First-principles data

Crystal, Symmetry, System, Theory, Remark, Result
CsFeF₆, "R3̄, no. 148", -, WC, doubtful, electron band mass 5.40 m0
BaZn(SeO₃)₂, "P2₁/c, no. 14", -, r2SCAN, -, calculated min. direct gap 4.38 eV
Mg₂HgCdS₄, "I4̄2m, no. 121", "Hg vacancy (V_{Hg}), defect formation energy minimized over growth conditions", r²SCAN with HSE06 band edges, further charges may be stable, E_form (EF at midgap) 2.25 eV
KAgNpS₃, "Cmcm, no. 63", evaluated at temperature T = 300 K, r2SCAN, -, median MFP of heat-carrying phonons 21 nm; thermal-conductivity-weighted median phonon group velocity 2.0 km s⁻¹; median heat-carrier lifetime 11 ps
LiCu₂VSe₄, "P4̄2m, no. 111", -, r²SCAN with spin–orbit coupling, -, valence-band spin-splitting energy 0.00 meV; conduction band spin-splitting energy 0.00 meV
ScAlSi, "Cmcm, no. 63", -, r2SCAN, -, volume per atom 17.2 Å³/atom
Rb₄LiPu₃O₁₂, "Fmm2, no. 42", -, r2SCAN, -, mh* along a 3.1 m0; hole effective mass along [010] 20 m0
TlCu2TaS4, Ama2, -, r2SCAN, -, most intense Raman peak 432 cm-1; percentage share of the strongest Raman line in the spectrum's area 19; absolute Raman scattering efficiency of the strongest line 720 ×10⁻⁹ per cm per sr; sum of the scattering efficiencies of all Raman lines 3800 ×10⁻⁹ per cm per sr; average high-frequency dielectric constant ε∞ 6.01
In₅Cl₉, "R3̄c, no. 167", -, r²SCAN+rVV10, -, splitting of the top two valence bands 0.00 eV
C₁₆H₁₆S₂, "P2₁/c, no. 14", -, r²SCAN+rVV10, -, nearest-neighbour C–H distance 1.08 Å; C–C nearest-neighbor distance 1.36 Å; nearest-neighbour C–S distance 1.77 Å
chalcopyrite InGaP₂, -, -, r²SCAN+rVV10, -, magnetic moment 0.00 Bohr magnetons per atom
NaHfSe₂, "R3̄m, no. 166", -, r2SCAN, -, enthalpy of formation -1.45 eV atom⁻¹
HgMo2Se4, P-3m1, interstitial H, "r²SCAN+rVV10, against HSE06's band edges", -, "donor ionisation energy (EC − ED) 0.13 eV; energy of the defect's acceptor level (E_VBM = 0) 0.66 eV; min(ET − EV, EC − ET) for the deepest defect level 0.13 eV; formation energy of interstitial H⁺ with the Fermi level at the valence band maximum 1.29 eV"
Y5In2Bi, I4/mcm, -, r2SCAN, -, modulus of rigidity (G) 28.8 GPa; Young's modulus 74.1 GPa; Poisson's ratio 0.29; theoretical density 6.28 g/cm³; bulk modulus 57.4 GPa; AU 2.0
TiZnSb, P4/nmm, -, r2SCAN, -, Js 0.067 T; spin polarization ratio at the Fermi level -41 %
TaNb₇Mn₁₆Sn₈(101) surface, "I4mm, no. 107", -, r2SCAN, -, surface energy γ 1.43 J m⁻²
LiH2AsO4, Pna21, -, r²SCAN with spin–orbit coupling, -, r²SCAN bandgap including SOC 5.02 eV
Zr₄Zn₆Al₃Sn₃, "Fmmm, no. 69", -, OFR2, -, mean density of states in a window of roughly ±0.4 eV centred on EF 0.300 states/eV per atom
BaCu₄VO(PO₄)₄, "P42₁2, no. 90", -, r²SCAN+U, -, hull distance 0.0 meV/atom; theoretical density 4.24 g/cm³
CaSnIrO₆, "P3̄1c, no. 163", evaluated at temperature T = 600 K, r2SCAN, -, grain-interior phonon thermal conductivity parallel to a at 100 nm grain size 3.5 W/mK; b-axis lattice thermal conductivity of a single 100 nm grain 3.5 W/mK; c-axis lattice thermal conductivity of a single 100 nm grain 1.6 W/mK
Rb2Fe4O7, P-31m, -, HSE06, -, calculated band gap 3.29 eV
NbMnGe, "Pnma, no. 62", -, r2SCAN, -, Ge 4p electron count per atom (filled states) 3.1; centre of gravity of the occupied Ge 4p states with respect to the Fermi energy -3.88 eV
TaSeS, "P3m1, no. 156", -, r²SCAN+rVV10, -, worst-axis resistivity scaling figure of merit ρ0 × λ 64.6 ×10⁻¹⁶ Ω m²
barium hexafluorogermanate, "R3̄, no. 148", -, r2SCAN, -, enthalpy of formation -3.37 eV atom⁻¹
PaRuB₄, "Cmmm, no. 65", -, r2SCAN, -, calculated band gap 0.00 eV
"Fm-3m ZrN(100) on Fd-3m C(100), fit 4", -, -, r²SCAN+rVV10, -, shortest interatomic distance across the interface 2.09 Å
Rb₂VBrCl₆, "C2, no. 5", -, r²SCAN+rVV10 shifted to the HSE06 gap, -, calculated energy difference ΔE (absorption onset minus band gap) 0.03 eV; direct-transition absorption onset at α = 10 × 10⁴ cm⁻¹ 2.73 eV; direct absorption coefficient at 589 nm 0.00 per μm; theoretical maximum power conversion efficiency of a 0.5 μm thick solar cell from direct absorption 8.8 %
In₈Ga₃, "C2/m, no. 12", -, PET-OMAD-S (machine-learned potential), doubtful: it relaxed to a cell whose proportions differ from the given one's by over 8%, arithmetic mean of the Voigt and Reuss shear moduli 5.59 GPa; aggregate Young's modulus Y (VRH) 16.08 GPa; Poisson's ratio from the Hill-averaged bulk and shear moduli 0.439; longitudinal sound speed in the polycrystalline material 2.668 km s⁻¹; polycrystalline transverse sound velocity 0.880 km s⁻¹; Debye temperature from elastic constants 104.0 K
B2 cobalt monosilicide, -, -, r2SCAN, -, vibrational free energy at 50 K 49 meV/atom; vibrational free energy at 100 K 48 meV/atom; vibrational free energy at 200 K 38 meV/atom; vibrational free energy at 298 K 20 meV/atom; vibrational free energy at 600 K -78 meV/atom; vibrational free energy at 1000 K -264 meV/atom
RbGdMnTe₃, "Cmcm, no. 63", -, r²SCAN+rVV10, -, mh* along a 0.87 m0; hole effective mass along [010] 1.2 m0; effective hole mass along the crystallographic c axis 4.0 m0
CaSnAs2O8, C2/m, -, SevenNet-l3i5+D3(BJ) (machine-learned potential), -, enthalpy of formation -1.75 eV atom⁻¹
YbHg, Pm-3m, -, r2SCAN, -, bulk modulus B0 54 GPa